Task: estimate the r2SCAN+U+rVV10 result for GdCrI₆ (space group C2).
Answer: cell volume V (16 atoms) 623.5 Å³

Task: estimate the PET-OMat-S (machine-learned potential) result for Ga₂AlP₂Sb (space group P3m1).
Answer: cell volume V (Z = 1) 141.9 Å³

Task: estimate the r2SCAN+rVV10 result for SrSeS (space group Ima2).
Answer: cell volume V 305.8 Å³ and number of atoms in the cell 12

Task: estimate the r2SCAN+rVV10 result for Ge₇Te₂I₁₀ (space group P3̄m1).
Answer: cell volume V (Z = 1) 642.2 Å³

Q: What does PBE give for BaPbSr₂Sn₄O₁₂ (space group I4/mmm)?
A: The cell volume V is 564.4 Å³, the number of atoms in the cell is 40 and the volume per atom is 14.11 Å³.

Q: What does r2SCAN+rVV10 give for Nb₂InC (niobium indium carbide) (space group R3̄m)?
A: The cell volume V (hexagonal axes) is 191.8 Å³ and the number of atoms in the cell is 12.

Q: What does r2SCAN+D3(BJ) give for ZrMoO₅ (space group C2/c)?
A: The cell volume V (28 atoms) is 438.7 Å³ and the volume per atom is 15.67 Å³.

Q: What does r2SCAN give for LiRuAlSi (space group F-43m)?
A: The cell volume V is 203.4 Å³ and the number of atoms in the cell is 16.

Task: estimate the r2SCAN result for BaRh₄Sb₁₂ (space group Im3̄).
Answer: cell volume V (Z = 2) 835.0 Å³ and volume per atom 24.56 Å³

Task: estimate the r2SCAN result for BaPd2Zn2 (space group I4/mmm).
Answer: cell volume V (10 atoms) 208.9 Å³

Task: estimate the r2SCAN result for Ga6N2SbAs3 (space group P1).
Answer: cell volume V 229.8 Å³ and number of formula units Z 1

Q: What does r2SCAN give for Sc₂CoIn (space group P4/mmm)?
A: The cell volume V (Z = 1) is 76.44 Å³ and the volume per atom is 19.11 Å³.

Q: What does revTPSS give for Co₃CuN (space group Pm3̄m)?
A: The cell volume V (Z = 1) is 50.60 Å³ and the volume per atom is 10.12 Å³.

Q: What does PBEsol give for TiMoN₂ (space group P3̄m1)?
A: The cell volume V is 38.38 Å³, the number of formula units Z is 1 and the volume per atom is 9.596 Å³.

Q: What does PBE give for rhombohedral bismuth (space group R3̄m)?
A: The cell volume V (hexagonal axes, 6 atoms) is 224.4 Å³.

Task: estimate the r2SCAN result for Ba₂CuTe₃ (space group Pnma).
Answer: cell volume V (24 atoms) 845.8 Å³ and volume per atom 35.24 Å³